DFT results

When monoclinic CuLi2O3 in C2/m, #12 is calculated with r2SCAN+U (remark: the magnetic order is undecided), the total magnetic moment is 1.00 μB/formula unit.

We ran DFT-LDA on tetragonal Au2AgCu in P4/mmm, #123 and found that its total magnetic moment is 0.00 μB/formula unit.

We ran r2SCAN meta-GGA on tetragonal AuCuNa2H6 in I4/mmm, #139 and found that its total magnetic moment is 0.00 μB/formula unit.

When monoclinic TiHf2O5 in P21/c, #14 is calculated with r2SCAN+U, the total magnetic moment is 0.00 μB/formula unit.

When orthorhombic CrCoO4 in Cmcm, #63 is calculated with r2SCAN+U, the total magnetic moment is 0.00 μB/formula unit.

We ran r2SCAN meta-GGA on Ta2Ni9Cu in C2/m and found that its total magnetic moment is 0.00 μB/formula unit.

We ran r2SCAN+U on orthorhombic Ni2BaCl6 in Pnma, #62 and found that its total magnetic moment is 0.00 μB/formula unit.

We ran r2SCAN0 on Y8Si7O25(SO3) in Cm and found that its total magnetic moment is 0.00 μB/formula unit.

When orthorhombic TiHf5Ba6O18 in Amm2, #38 is calculated with r2SCAN meta-GGA, the total magnetic moment is 0.00 μB/formula unit.

When trigonal Ge2Te3 in P-3m1, #164 is calculated with optB86b-vdW, the total magnetic moment is 0.00 μB/formula unit.

We ran r2SCAN meta-GGA on trigonal Hf3Eu3Sb4 in P-31m, #162 (remark: the magnetic order is undecided) and found that its total magnetic moment is 6.61 μB/formula unit.

When cubic Al12Si in Im-3, #204 is calculated with r2SCAN meta-GGA, the total magnetic moment is 0.00 μB/formula unit.

We ran PBE+U on Ag2CoInF7 in Imma (remark: another spin order may be lower) and found that its total magnetic moment is 3.00 μB/formula unit.

We ran r2SCAN meta-GGA on Mg3Hf2Ni2 in Cmmm and found that its total magnetic moment is 0.00 μB/formula unit.

We ran r2SCAN+rVV10 on orthorhombic InSbSe3 in Pnma, #62 and found that its total magnetic moment is 0.00 μB/formula unit.

We ran PW91 on CaMnO3 in Pm-3m (remark: not the ground state) and found that its total magnetic moment is 3.0 μB/formula unit.

We ran DFT (PBE) on rhombohedral Co3Ir in R-3m, #166 (remark: other calculations of this phase find no net moment) and found that its total magnetic moment is 5.50 μB/formula unit.

We ran DFT-LDA on rhombohedral Al7Ca2 in R-3m, #166 and found that its total magnetic moment is 0.00 μB/formula unit.

We ran DFT-LDA on VNiBi in P63/mmc (remark: not the ground state) and found that its total magnetic moment is 1.36 μB/formula unit.

When tetragonal MnBaGe in P4/nmm, #129 is calculated with PBEsol+SOC (remark: other calculations of this phase find no net moment), the total magnetic moment is 3.54 μB/formula unit.

We ran r2SCAN meta-GGA on NaCaAlF6 in P-31c and found that its total magnetic moment is 0.00 μB/formula unit.

When Mn3FeCo4B4 in Amm2 is calculated with DFT (PBE) (remark: another spin order may be lower), the total magnetic moment is 9.24 μB/formula unit.

We ran r2SCAN meta-GGA on hexagonal SrCO3 in P-62c, #190 and found that its total magnetic moment is 0.00 μB/formula unit.

When tetragonal Zn2CdHgS4 in I-42m, #121 is calculated with r2SCAN+rVV10, the total magnetic moment is 0.00 μB/formula unit.

When monoclinic MnNiSbO6 in C2/m, #12 is calculated with r2SCAN meta-GGA, the total magnetic moment is 4.00 μB/formula unit.

When orthorhombic FeRb2Te2 in Ibam, #72 is calculated with r2SCAN meta-GGA, the total magnetic moment is 0.00 μB/formula unit.

We ran DFT (PBEsol) on CoRu in R-3m (remark: doubtful; another spin order may be lower) and found that its total magnetic moment is 0.57 μB/formula unit.

When hexagonal Sc7As3 in P63mc, #186 is calculated with DFT (PBE), the total magnetic moment is 0.8 μB/formula unit.

When rock-salt MnO in Fm-3m is calculated with WC (remark: not the ground state), the total magnetic moment is 4.52 μB/formula unit.

When trigonal Al4CaAs4S in P3m1, #156 is calculated with r2SCAN meta-GGA, the total magnetic moment is 0.00 μB/formula unit.

When tetragonal ZnSi2CN2 in I-4m2, #119 is calculated with r2SCAN meta-GGA, the total magnetic moment is 0.00 μB/formula unit.

We ran r2SCAN meta-GGA on Y7Mg in Fm-3m and found that its total magnetic moment is 0.00 μB/formula unit.